DFT results

We ran r2SCAN+rVV10 on orthorhombic AgBiO4Ru (space group Pmna, orthorhombic) and found that its computed E_g is 0.3 eV.